Simulation summary

- AuCuSn (I4/mmm, tetragonal): r2SCAN+rVV10 cell volume V (12 atoms) 213.1 Å³
- C3N4Ti8 (P4332, cubic): r2SCAN+rVV10 cell volume (60 atoms) 624.0 Å³, volume per atom 10.40 Å³
- Ga4H4Li3Rb (Pm, monoclinic): r2SCAN unit cell volume 224.2 Å³, number of formula units Z 1, volume per atom 18.68 Å³
- Hf3Se8Zr (P-3m1, trigonal): LDA unit cell volume (12 atoms) 276.8 Å³
- FeO4ScSr (P21/m, monoclinic): r2SCAN+U+rVV10 volume of the conventional unit cell (Z = 2) 190.8 Å³
- Mg2SSe (R-3m, rhombohedral): LDA cell volume V (hexagonal axes, 12 atoms) 218.2 Å³
- W3Be2 (P4/mbm): r2SCAN cell volume 123.6 Å³, number of formula units Z 2, volume per atom 12.36 Å³
- C4CuN3 (Ima2, orthorhombic): rVV10 unit-cell volume 447.4 Å³, number of atoms in the cell 32